{"formula": "Cs3RbAu2Bi2", "sg": "Pm", "xc": "r2SCAN+rVV10 shifted to the HSE06 gap", "theoretical E_onset − Eg [eV]": 0.31, "E_onset (direct absorption, α = 10/μm) [eV]": 2.02, "direct-transition absorption coefficient α(589 nm) [per μm]": 14, "ideal solar cell efficiency η (thickness L = 0.5 μm, direct absorption) [%]": 23.4}
{"formula": "AgCeF6K", "sg": "P-3", "xc": "r2SCAN", "formation energy relative to the convex hull [meV/atom]": 0.0, "atomisation energy per atom [eV per atom]": 4.67, "ρ [g cm⁻³]": 4.97}
{"formula": "Bi2P2Pt7Y", "sg": "I4/mmm", "xc": "r2SCAN", "CIELAB lightness L*": 82, "CIELAB a* (+ red, − green)": -1, "CIELAB yellow-blue coordinate b*": 0.00, "chroma C*": 1}
{"formula": "Ce2PdS4", "sg": "Fdd2", "xc": "HSE06", "theoretical min. direct gap [eV]": 0.38}
{"formula": "ordered P2Se2.75S0.25", "sg": "P1", "xc": "LDA", "theoretical smallest valence-to-conduction band gap at the same k-point [eV]": 1.770}
{"formula": "AlCdGaSSe3", "sg": "P1", "xc": "r2SCAN+rVV10", "theoretical min. direct gap [eV]": 2.54}
{"formula": "Ag2Ca8Rh", "sg": "C2/m", "xc": "r2SCAN", "energy width ΔE of the hyperbolic window [eV]": 0.00, "mean ε2 over 800–2500 nm (interband only, no Drude term)": 29}
{"formula": "CSe3Y4", "sg": "I4/mmm", "xc": "r2SCAN", "V/N [Å³/atom]": 22.4}
{"formula": "Hf3Rh4Cu", "sg": "Pmmm", "xc": "r2SCAN", "elastic constant C11 [GPa]": 298, "elastic constant C12 [GPa]": 176, "elastic constant C13 [GPa]": 156, "elastic constant C22 [GPa]": 266, "elastic constant C23 [GPa]": 147, "elastic constant C33 [GPa]": 277}
{"formula": "AgCl5Li4", "sg": "R3m", "xc": "PET-MAD-S 1.6 (machine-learned potential)", "V/N [Å³/atom]": 21.6}
{"formula": "Al3C3Cr2Ta4", "sg": "C2/c", "xc": "r2SCAN", "V/N [Å³/atom]": 13.5}
{"formula": "ordered Hf0.5Zr0.5O2", "sg": "Pc", "case": "complex formed by an aluminum-for-zirconium substitution and a lanthanum-for-zirconium substitution, ordered alloy phase", "xc": "r2SCAN", "remark": "the host may rearrange around Al_Zr–La_Zr(0)", "metastable ε(-/0) − Ev [eV]": 0.87}
{"formula": "a-Ge26S22Se52", "xc": "r2SCAN+rVV10", "remark": "a learned potential made the glass; this method failed its lab check; its conductivities tend to be low", "κAF at 300 K [W m-1 K-1]": 0.139, "coefficient of thermal diffusivity at 300 K [mm²/s]": 0.110}
{"formula": "CaO8P2Sn", "sg": "C2/m", "xc": "an estimate of Ce³⁺'s light (r2SCAN+U ΔSCF and a learned potential's force constants, scaled to measurement)", "estimated Eem (Ce³⁺, 5d→4f) [eV]": 3.82}
{"formula": "YAu3Zn2", "sg": "P63/mmc", "xc": "r2SCAN", "real dielectric function ε1(633 nm)": -14, "ε2 at 633 nm": 18}
{"formula": "Au2AgIn", "sg": "Pmmn", "xc": "r2SCAN", "mean Au Bader volume [Å3]": 20.5, "mean Ag Bader volume [Å3]": 16.4, "mean In Bader volume [Å3]": 16.1}
{"formula": "ordered InAs0.4Sb0.6", "sg": "Imm2", "case": "(001)-plane biaxial strain: -3%", "xc": "PET-OMat-S (machine-learned potential)", "V/N [Å³/atom]": 32.7}
{"formula": "W2B(101) grown on tetragonal MoO2(101)", "xc": "r2SCAN+rVV10", "work per unit area to separate the interface into two free surfaces [J/m²]": 3.78, "shortest film–substrate distance [Å]": 1.92}
{"formula": "ClLi4N", "sg": "R-3m", "xc": "HSE06", "remark": "with a line 94% as strong at 577 cm⁻¹", "HSE06 Raman shift of the most intense line [cm^-1]": 264}
{"formula": "Al8Cr4Tm", "sg": "I4/mmm", "xc": "r2SCAN", "V/N [Å³/atom]": 16.1}
{"formula": "AlCaGaS2Se2", "sg": "P2_1", "xc": "PBEsol", "V/N [Å³/atom]": 24.0}
{"formula": "ordered CaAg2In0.5Ga1.5", "sg": "P-4m2", "xc": "r2SCAN", "energy width ΔE of the hyperbolic window [eV]": 0.00, "mean ε2 over 800–2500 nm (interband only, no Drude term)": 30}
{"formula": "AgOZr3", "sg": "Cmcm", "xc": "r2SCAN", "remark": "metallic, and in good metals electrons carry most of the heat", "B/G": 2.25, "longitudinal wave velocity [km/s]": 5.51, "speed of sound (transverse waves) [km/s]": 2.91, "average acoustic velocity [km/s]": 3.26, "Debye temp. [K]": 373, "κ_min [W m-1 K-1]": 0.93}
{"formula": "CuAu-ordered InGaP2", "sg": "P-4m2", "xc": "r2SCAN", "average longitudinal optical (LO) phonon energy [meV]": 44}
{"formula": "CdN2Si", "sg": "I-42d", "case": "(001)-plane biaxial strain: +2.4%", "xc": "PBEsol", "remark": "doubtful", "directionally averaged hole effective mass (harmonic mean) [m₀]": 1.644}
{"formula": "cesium bismuth molybdate", "sg": "P-3", "xc": "r2SCAN", "average phonon frequency of the Cs atoms [cm^-1]": 50, "average phonon frequency of the Bi atoms [cm^-1]": 96, "average phonon frequency of the Mo atoms [cm^-1]": 290, "average phonon frequency of the O atoms [cm^-1]": 388}
{"formula": "Ba2Cu2Te5Th", "sg": "C2/m", "xc": "HSE06", "theoretical min. direct gap [eV]": 0.97, "theoretical band gap with SOC [eV]": 0.61}
{"formula": "chalcopyrite BeGeP2", "xc": "r2SCAN", "mean on-site interatomic force constant (IFC) for Be [N/m]": 148, "mean on-site interatomic force constant (IFC) for Ge [N/m]": 233, "mean on-site interatomic force constant (IFC) for P [N/m]": 212}
{"formula": "Se2Te2WZr", "sg": "P3m1", "xc": "r2SCAN+rVV10", "lowest optical phonon frequency at Γ (imaginary shown as negative) [cm^-1]": 25.14}
{"formula": "NaO4RbRu", "sg": "P2_1/m", "xc": "HSE06", "largest sphere-integrated Ru moment magnitude [Bohr magnetons]": 0.82, "largest sphere-integrated O moment magnitude [Bohr magnetons]": 0.18}
{"formula": "FeN3NpRb", "sg": "P-1", "xc": "r2SCAN shifted to the HSE06 gap", "index of refraction at 23° to the a-axis for a wavelength of 589 nm": 1.77, "n(589 nm) at 35° from the b axis": 2.17, "principal refractive index at 589 nm (axis inclined 53° to c)": 4.74}
{"formula": "MoSi2(001) grown on InSb(110)", "xc": "r2SCAN+rVV10", "remark": "this method failed a lab check: work of separation", "work per unit area to separate the interface into two free surfaces [J/m²]": 1.19}